First-principles data

| Compound | Space group | Case | Method | Remark | Result |
|---|---|---|---|---|---|
| NdIr$_2$B$_2$ | Fddd | - | r2SCAN | - | thermal pressure coefficient along the a axis at 300 K 3.6 MPa/K; thermal pressure coefficient along the b axis at 300 K 3.5 MPa/K; c-axis thermal pressure coefficient at 300 K 3.4 MPa/K |
| RbCdBr3 | Pnma | electrons | r2SCAN with spin–orbit coupling | - | Seebeck coefficient at 900 K and a carrier concentration of 1e+18 cm⁻³ -506 μV/K; Seebeck coefficient at 900 K and a carrier concentration of 1e+19 cm⁻³ -310 μV/K; Seebeck coefficient at 900 K and a carrier concentration of 1e+20 cm⁻³ -134 μV/K |
| Y8P4TeSe3 | Imm2 | at 2 GPa | PBEsol | - | density of states within about 0.4 eV of the Fermi energy 0.353 states/eV per atom |
| BaPtGa$_4$ | Pmma | - | r2SCAN | - | ε$_1$ at 633 nm -1.2; imaginary permittivity ε″ at 633 nm 22 |
| Na2FeU2(C2O4)6·4H2O | P-1 | - | r2SCAN+U | - | ΔE$_{hull}$ 45 meV/atom; calculated density 3.34 g/cm³ |
| In$_2$B$_2$AsP$_3$ | P3m1 | - | HSE06 | - | lowest optical phonon frequency at Γ (imaginary shown as negative) -29.98 cm-1 |
| K$_3$Y$_3$HfSe$_8$ | R$\bar{3}$m | - | r2SCAN+rVV10 | - | electron effective mass in the ab plane 0.49 m_0; electron effective mass along c 1.8 m_0 |
| ε-indium sulfide | - | point defect Mg$_{\mathrm{In}}$ | r2SCAN with HSE06 band edges | - | unpaired electron count at charge 0 1; unpaired electron count at charge -1 0.00 |
| CuMgInTe$_3$ | Cm | point defect N$_{\mathrm{Te}}$, site 2a at 0.84 0 0.6 | DD-RSH-CAM | - | E(−/0) - E$_{VBM}$ 0.69 eV; E$_{CBM}$ - E(−/0) 1.16 eV |
| TiRu contact on SiGe(110) | - | - | r2SCAN with HSE06 band edges | this method failed its lab check | electron injection barrier 0.73 eV; hole injection barrier 0.31 eV |
| antiperovskite Mn$_3$RhN | Pm$\bar{3}$m | - | r2SCAN | - | energy required to release solid manganese 0.52 eV per Mn atom |
| TiRu3O8 | Immm | - | r2SCAN | - | compression modulus 255 GPa |
| Rh(SO$_4$)F | P$\bar{1}$ | - | r2SCAN | - | static dielectric constant κ 7.0 |
| Ni$_6$Ag$_3$Cd$_2$In$_{13}$ | P3m1 | - | r2SCAN | - | compression modulus 88 GPa |
| Ca5ZnO6 | C2/m | - | r2SCAN | - | modulus of rigidity (G) 69.8 GPa; E 176 GPa; ν 0.26; calculated density 3.83 g/cm³; B 124 GPa; Ranganathan–Ostoja-Starzewski anisotropy index 0.11 |
| Dy$_2$Au$_2$Sn | P4$_2$/mnm | - | r2SCAN | - | EFG tensor eigenvalue V$_{zz}$ for Sn 3.88 ×10²¹ V/m²; electric field gradient asymmetry η at the tin nucleus 0.00 |